First-principles data

formula, space group, functional, remark, result, expt.
K2HfF6 (potassium fluorohafnate), No. 225, HSE06, -, optical dielectric constant 1.93; refractive index 1.39; birefringence Δn 0.000; normal-incidence reflectivity from ε_∞ 0.026; electronic polarisability 8.68 Å³ per formula unit, "K2HfF6 (monoclinic, C2/c): refractive index 1.461 (single crystal, greatest principal value)"
NiCrO4 (nickel chromate), No. 63, HSE06, -, optical dielectric constant 4.51; refractive index 2.12; birefringence Δn 0.191; normal-incidence reflectivity from ε_∞ 0.129; electronic polarisability 8.91 Å³ per formula unit, -
grossite (CA2), -, r2SCAN, -, optical dielectric constant 2.68; ionic dielectric constant 5.52; refractive index 1.64; birefringence Δn 0.031; normal-incidence reflectivity from ε_∞ 0.058; electronic polarisability 12.7 Å³ per formula unit, "refractive index 1.64 (single crystal, approximate, 0.4% Nd), size of the birefringence 0.035 (monoclinic, single crystal, at 589 nm)"
CaLaF5 (calcium lanthanum fluoride), No. 15, r2SCAN, has imaginary modes, optical dielectric constant 2.46; refractive index 1.57; birefringence Δn 0.039; normal-incidence reflectivity from ε_∞ 0.049; electronic polarisability 7.74 Å³ per formula unit; maximum polar LO phonon wavenumber 491 cm-1, -
Sr5(AsO4)3F, No. 176, r2SCAN, -, optical dielectric constant 2.86; ionic dielectric constant 6.70; refractive index 1.69; birefringence Δn 0.004; normal-incidence reflectivity from ε_∞ 0.066; electronic polarisability 29.3 Å³ per formula unit, -
Cd3BeTe4 (cadmium beryllium telluride), No. 121, r²SCAN and r²SCAN+rVV10, -, optical dielectric constant 7.44; ionic dielectric constant 2.87; refractive index 2.73; birefringence Δn 0.029; normal-incidence reflectivity from ε_∞ 0.215; electronic polarisability 40.5 Å³ per formula unit, -
Li2CdGeO4, No. 31, r²SCANh, -, optical dielectric constant 3.16; min ω_opt(Γ) 73 cm-1; maximum phonon frequency ω_max at Γ (with NAC) 818 cm-1, -
RbNa2Fe3(P2O7)2Cl, No. 15, HSE06, -, optical dielectric constant 2.74; refractive index 1.66; birefringence Δn 0.027; normal-incidence reflectivity from ε_∞ 0.061; electronic polarisability 28.5 Å³ per formula unit, -